Calculated properties

When Ni6RhV2 [C2/m] is calculated with r²SCAN, the distance to the convex hull is 34 meV per atom, the cohesive energy per atom is 4.94 eV/atom, the DOS at the Fermi level is 1.00 per eV per atom, the band value of the electronic specific heat coefficient is 21.15 mJ/(mol K²) and the crystallographic density D_x is 9.15 g/cm³.
We ran r²SCAN on CuPt3Y4 [Pmm2] and found that its distance to the convex hull is 9 meV per atom, its cohesive energy per atom is 5.77 eV/atom, its DOS at the Fermi level is 0.64 per eV per atom, its band value of the electronic specific heat coefficient is 12.16 mJ/(mol K²), its crystallographic density D_x is 9.45 g/cm³ and its ΔH_f (incl. SOC) is -1.070 eV/atom.
When B6LaRu2 [Immm] is calculated with r²SCAN, the distance to the convex hull is 108 meV per atom, the cohesive energy per atom is 6.42 eV/atom, the DOS at the Fermi level is 0.33 per eV per atom, the band value of the electronic specific heat coefficient is 7.02 mJ/(mol K²) and the crystallographic density D_x is 7.26 g/cm³.
We ran r²SCAN on antiperovskite AlCe3N [Pm-3m] and found that its distance to the convex hull is 0.0 meV per atom, its cohesive energy per atom is 4.94 eV/atom, its DOS at the Fermi level is 1.15 per eV per atom, its band value of the electronic specific heat coefficient is 13.60 mJ/(mol K²) and its crystallographic density D_x is 6.47 g/cm³.
When Ba2O9Re2Sr [R-3m] is calculated with r²SCAN, the distance to the convex hull is 0.0 meV per atom, the cohesive energy per atom is 5.84 eV/atom, the DOS at the Fermi level is 0.30 per eV per atom, the band value of the electronic specific heat coefficient is 9.8 mJ/(mol K²), the crystallographic density D_x is 7.66 g/cm³ and the ΔH_f (incl. SOC) is -2.514 eV/atom.
We ran r²SCAN on Sc2Pd5Si3 [Cmc21] and found that its distance to the convex hull is 56 meV per atom, its cohesive energy per atom is 5.10 eV/atom, its DOS at the Fermi level is 0.46 per eV per atom, its band value of the electronic specific heat coefficient is 10.8 mJ/(mol K²) and its crystallographic density D_x is 7.51 g/cm³.
We ran r2SCAN+rVV10 on EuAu3(CN)6·3H2O [P63/mcm] and found that its distance to the convex hull is 274 meV per atom, its cohesive energy per atom is 4.81 eV/atom, its DOS at the Fermi level is 0.28 per eV per atom, its band value of the electronic specific heat coefficient is 16.8 mJ/(mol K²), its crystallographic density D_x is 4.86 g/cm³ and its ΔH_f (incl. SOC) is -0.356 eV/atom.
We ran r²SCAN on In5Ir2Mg4 [P2/m] and found that its distance to the convex hull is 71 meV per atom, its cohesive energy per atom is 3.23 eV/atom, its DOS at the Fermi level is 0.38 per eV per atom, its band value of the electronic specific heat coefficient is 9.7 mJ/(mol K²), its crystallographic density D_x is 7.67 g/cm³ and its ΔH_f (incl. SOC) is -0.216 eV/atom.
When SbSe2Sn4Te [P2/m] is calculated with r2SCAN+rVV10, the distance to the convex hull is 62 meV per atom, the cohesive energy per atom is 3.32 eV/atom, the DOS at the Fermi level is 0.38 per eV per atom, the band value of the electronic specific heat coefficient is 7.12 mJ/(mol K²), the crystallographic density D_x is 6.51 g/cm³ and the ΔH_f (incl. SOC) is -0.244 eV/atom.
When Mg8In5Ga [I-4] is calculated with r²SCAN, the distance to the convex hull is 103 meV per atom, the cohesive energy per atom is 2.08 eV/atom, the DOS at the Fermi level is 0.43 per eV per atom, the band value of the electronic specific heat coefficient is 14.3 mJ/(mol K²) and the crystallographic density D_x is 4.26 g/cm³.
When Cu4Si4Yb3 [Immm] is calculated with r²SCAN, the distance to the convex hull is 22 meV per atom, the cohesive energy per atom is 4.20 eV/atom, the DOS at the Fermi level is 1.28 per eV per atom, the band value of the electronic specific heat coefficient is 33.1 mJ/(mol K²), the crystallographic density D_x is 8.12 g/cm³ and the ΔH_f (incl. SOC) is -0.561 eV/atom.
When BiPRb2Sn2 [P3m1] is calculated with r2SCAN+rVV10, the distance to the convex hull is 47 meV per atom, the cohesive energy per atom is 2.80 eV/atom, the DOS at the Fermi level is 0.03 per eV per atom, the band value of the electronic specific heat coefficient is 0.48 mJ/(mol K²), the crystallographic density D_x is 5.06 g/cm³ and the ΔH_f (incl. SOC) is -0.344 eV/atom.
We ran r2SCAN+U+rVV10 on Br8Cu3Tl2 [C2/m] and found that its distance to the convex hull is 92 meV per atom, its DOS at the Fermi level is 0.34 per eV per atom, its band value of the electronic specific heat coefficient is 10.3 mJ/(mol K²), its crystallographic density D_x is 5.89 g/cm³ and its ΔH_f (incl. SOC) is -0.498 eV/atom.
When Ag3Ca6Pt [P21/m] is calculated with r²SCAN, the distance to the convex hull is 83 meV per atom, the cohesive energy per atom is 3.04 eV/atom, the DOS at the Fermi level is 0.56 per eV per atom, the band value of the electronic specific heat coefficient is 13.2 mJ/(mol K²), the crystallographic density D_x is 4.30 g/cm³ and the ΔH_f (incl. SOC) is -0.354 eV/atom.
When EuPt4B [P6/mmm] is calculated with r²SCAN, the distance to the convex hull is 0.0 meV per atom, the cohesive energy per atom is 5.95 eV/atom, the DOS at the Fermi level is 0.98 per eV per atom, the band value of the electronic specific heat coefficient is 13.86 mJ/(mol K²), the crystallographic density D_x is 15.83 g/cm³ and the ΔH_f (incl. SOC) is -0.740 eV/atom.
We ran r²SCAN on Ca3Pd2Sb3 [Cmcm] and found that its distance to the convex hull is 15 meV per atom, its cohesive energy per atom is 3.78 eV/atom, its DOS at the Fermi level is 0.26 per eV per atom, its band value of the electronic specific heat coefficient is 4.88 mJ/(mol K²), its crystallographic density D_x is 5.91 g/cm³ and its ΔH_f (incl. SOC) is -1.017 eV/atom.
We ran r²SCAN on Li3Ni2H7 [I4/mmm] and found that its distance to the convex hull is 0.0 meV per atom, its cohesive energy per atom is 2.85 eV/atom, its DOS at the Fermi level is 0.04 per eV per atom, its band value of the electronic specific heat coefficient is 1.0 mJ/(mol K²) and its crystallographic density D_x is 2.82 g/cm³.
We ran r²SCAN on InNi5Zn4 [P4/mmm] and found that its distance to the convex hull is 42 meV per atom, its cohesive energy per atom is 3.36 eV/atom, its DOS at the Fermi level is 0.55 per eV per atom, its band value of the electronic specific heat coefficient is 13.1 mJ/(mol K²) and its crystallographic density D_x is 9.06 g/cm³.
We ran r²SCAN on Ga3Pd2Y [Cmcm] and found that its distance to the convex hull is 85 meV per atom, its cohesive energy per atom is 4.18 eV/atom, its DOS at the Fermi level is 0.51 per eV per atom, its band value of the electronic specific heat coefficient is 7.14 mJ/(mol K²) and its crystallographic density D_x is 7.98 g/cm³.
We ran r²SCAN on FeHf3Sc3Te2 [Amm2] and found that its distance to the convex hull is 69 meV per atom, its cohesive energy per atom is 5.07 eV/atom, its DOS at the Fermi level is 0.71 per eV per atom, its band value of the electronic specific heat coefficient is 15.12 mJ/(mol K²), its crystallographic density D_x is 8.52 g/cm³ and its ΔH_f (incl. SOC) is -0.577 eV/atom.
We ran r²SCAN on Cu2Mg2Si [C2/c] and found that its distance to the convex hull is 90 meV per atom, its cohesive energy per atom is 3.32 eV/atom, its DOS at the Fermi level is 0.26 per eV per atom, its band value of the electronic specific heat coefficient is 3.05 mJ/(mol K²) and its crystallographic density D_x is 4.42 g/cm³.
When Sr5PtAu [P21/m] is calculated with r²SCAN, the distance to the convex hull is 48 meV per atom, the cohesive energy per atom is 3.11 eV/atom, the DOS at the Fermi level is 0.72 per eV per atom, the band value of the electronic specific heat coefficient is 11.90 mJ/(mol K²), the crystallographic density D_x is 5.04 g/cm³ and the ΔH_f (incl. SOC) is -0.515 eV/atom.
We ran r²SCAN on Sc3FeC3 [Cmcm] and found that its distance to the convex hull is 53 meV per atom, its cohesive energy per atom is 6.12 eV/atom, its DOS at the Fermi level is 0.38 per eV per atom, its band value of the electronic specific heat coefficient is 6.16 mJ/(mol K²) and its crystallographic density D_x is 4.12 g/cm³.
We ran r²SCAN on CaIn6Ni6 [Immm] and found that its distance to the convex hull is 45 meV per atom, its cohesive energy per atom is 3.64 eV/atom, its DOS at the Fermi level is 0.59 per eV per atom, its band value of the electronic specific heat coefficient is 18.1 mJ/(mol K²) and its crystallographic density D_x is 8.42 g/cm³.
We ran r²SCAN on Au2CuGa [P4/mmm] and found that its distance to the convex hull is 57 meV per atom, its cohesive energy per atom is 3.47 eV/atom, its DOS at the Fermi level is 0.27 per eV per atom, its band value of the electronic specific heat coefficient is 2.52 mJ/(mol K²), its crystallographic density D_x is 14.16 g/cm³ and its ΔH_f (incl. SOC) is -0.090 eV/atom.
When ScPd2Pt [P4/mmm] is calculated with r²SCAN, the distance to the convex hull is 0.0 meV per atom, the cohesive energy per atom is 5.44 eV/atom, the DOS at the Fermi level is 0.60 per eV per atom, the band value of the electronic specific heat coefficient is 5.68 mJ/(mol K²), the crystallographic density D_x is 11.97 g/cm³ and the ΔH_f (incl. SOC) is -0.944 eV/atom.
When ordered VW2.5Mo0.5 [Pbam] is calculated with r²SCAN, the distance to the convex hull is 12 meV per atom, the cohesive energy per atom is 6.94 eV/atom, the DOS at the Fermi level is 0.38 per eV per atom, the band value of the electronic specific heat coefficient is 3.56 mJ/(mol K²), the crystallographic density D_x is 15.26 g/cm³ and the ΔH_f (incl. SOC) is -0.075 eV/atom.
When InPdZnZr [F-43m] is calculated with r²SCAN, the distance to the convex hull is 45 meV per atom, the cohesive energy per atom is 3.93 eV/atom, the DOS at the Fermi level is 0.34 per eV per atom, the band value of the electronic specific heat coefficient is 3.16 mJ/(mol K²) and the crystallographic density D_x is 8.83 g/cm³.
We ran r²SCAN on ScPt [Cmcm] and found that its distance to the convex hull is 37 meV per atom, its cohesive energy per atom is 6.14 eV/atom, its DOS at the Fermi level is 0.71 per eV per atom, its band value of the electronic specific heat coefficient is 3.36 mJ/(mol K²), its crystallographic density D_x is 10.72 g/cm³ and its ΔH_f (incl. SOC) is -1.256 eV/atom. Measurements on ScPt (CsCl type, Pm-3m) find a Sommerfeld coefficient of 2.64 mJ/(mol K²). Measurements on ScPt (phase not stated) find a formation enthalpy of -1.086 eV/atom (298 K, high temperature calorimetry).
We ran r²SCAN on BGe2Ru2Sr [P4/mmm] and found that its distance to the convex hull is 46 meV per atom, its cohesive energy per atom is 5.20 eV/atom, its DOS at the Fermi level is 0.35 per eV per atom, its band value of the electronic specific heat coefficient is 4.92 mJ/(mol K²) and its crystallographic density D_x is 7.46 g/cm³.
We ran r²SCAN on N2SiTi4Zn [P-6m2] and found that its distance to the convex hull is 78 meV per atom, its cohesive energy per atom is 5.53 eV/atom, its DOS at the Fermi level is 0.53 per eV per atom, its band value of the electronic specific heat coefficient is 10.08 mJ/(mol K²) and its crystallographic density D_x is 5.14 g/cm³.
We ran r²SCAN on Mo3TaV [Cmcm] and found that its distance to the convex hull is 50 meV per atom, its cohesive energy per atom is 6.02 eV/atom, its DOS at the Fermi level is 0.53 per eV per atom, its band value of the electronic specific heat coefficient is 6.25 mJ/(mol K²), its crystallographic density D_x is 11.11 g/cm³ and its ΔH_f (incl. SOC) is -0.120 eV/atom.